AuF2Na in P63/mmc was studied in r²SCAN, where its cell volume V (8 atoms) equals 104.1 Å³. Y3Al5C6 in P3m1 was studied in r2SCAN+D3, where its unit cell volume equals 183.8 Å³ and its number of atoms in the cell equals 14. Within r²SCAN, Au3BaIn in I4mm is found to have a unit cell volume (10 atoms) of 256.9 Å³ and a volume per atom of 25.69 Å³. Within HSE, AgBr6LaRb2 in Fm-3m is found to have a conventional cell volume of 1535 Å³ and a number of atoms in the cell of 40. Within r2SCAN+D3(BJ), B2Ba3O6P2Sr3 in P-6m2 is found to have a volume of the unit cell (16 atoms) of 327.7 Å³. Pt2S3Se in P-3m1 was studied in rVV10, where its volume of the unit cell (12 atoms) equals 238.8 Å³. Within DFT-LDA, MgSe4Zn3 in Pm-3m is found to have a cell volume V of 146.4 Å³ and a number of formula units Z of 1. S4Tl2Zn in I-4 was studied in r2SCAN+rVV10, where its unit-cell volume (14 atoms) equals 342.0 Å³. Within GGA-PBEsol, Cr3Ga2Mn in P4mm is found to have a cell volume V of 71.22 Å³ and a number of formula units Z of 1. Within GGA-PBE, CuSe (copper(II) selenide) in F-43m is found to have a volume of the conventional unit cell (8 atoms) of 166.2 Å³. TaTiC in P3m1 was studied in PET-OMat-S (machine-learned potential), where its volume of the conventional unit cell equals 40.65 Å³, its number of formula units Z equals 1 and its volume per atom equals 13.55 Å³. antiperovskite Ca3OPb was studied in GGA-PBEsol, where its unit cell volume equals 110.8 Å³ and its number of formula units Z equals 1. Hg5Se2Te4Zn in P3m1 was studied in Stillinger-Weber (force field), where its unit cell volume (12 atoms) equals 370.2 Å³. Within r²SCAN, In5LiNa in P4/mmm is found to have a cell volume (7 atoms) of 170.0 Å³. Within PET-MAD-S 1.6 (machine-learned potential), Al4C5Hf2 in R-3m is found to have a volume of the conventional unit cell (hexagonal axes, 33 atoms) of 389.3 Å³. Within r²SCAN, CeThAsP in I41md is found to have a unit cell volume of 426.2 Å³, a number of atoms in the cell of 16 and a volume per atom of 26.64 Å³. PtCuAl4 in P4/mmm was studied in GGA-PBE, where its unit cell volume (6 atoms) equals 102.8 Å³. Within r2SCAN+rVV10, GeTe (germanium telluride) in Cmc21 is found to have a unit cell volume of 227.2 Å³, a number of atoms in the cell of 8 and a volume per atom of 28.40 Å³. L12 InSc3 was studied in GGA-PBEsol, where its cell volume V equals 88.77 Å³, its number of atoms in the cell equals 4 and its volume per atom equals 22.19 Å³. GdGa6 in P4/nbm was studied in r²SCAN, where its unit cell volume equals 266.7 Å³ and its number of formula units Z equals 2. Within r2SCAN+SOC, NiAs-type SnCu in P63/mmc is found to have a conventional cell volume (Z = 2) of 74.29 Å³. AgNi3Pd in C2/c was studied in r²SCAN, where its cell volume V (Z = 4) equals 258.8 Å³. Ag2Li7Mg5Ni4 in Cm was studied in r²SCAN, where its unit cell volume (Z = 2) equals 541.8 Å³. Within GGA-PBEsol, Hf3Ru3BiAsP in P-6 is found to have a unit cell volume of 150.4 Å³ and a number of atoms in the cell of 9. Within r²SCAN, MoN (molybdenum mononitride) in P63/mmc is found to have a volume of the unit cell (Z = 4) of 79.92 Å³ and a volume per atom of 9.990 Å³. Within r²SCAN, InSe4Sn3 in P4/mmm is found to have a cell volume V (8 atoms) of 214.4 Å³. Within r²SCAN, C3Ga4 in R-3m is found to have a unit cell volume (hexagonal axes) of 259.6 Å³ and a number of atoms in the cell of 21. Within r²SCAN, GeMo2Ni2Si3 in P4mm is found to have a cell volume of 103.1 Å³ and a number of formula units Z of 1. AcMgI5 in P2/m was studied in r2SCAN+rVV10, where its volume of the conventional unit cell (28 atoms) equals 1186 Å³. Within GGA-PBEsol, HfVO4 in I41md is found to have a unit cell volume of 263.9 Å³ and a number of atoms in the cell of 24. Ca2SrSnF8 in P4mm was studied in PET-MAD-S 1.6+D3(BJ) (machine-learned potential), where its cell volume (Z = 1) equals 177.3 Å³. Within GGA-PBE, BaGa2S6Si in P1 is found to have a unit cell volume (10 atoms) of 239.4 Å³.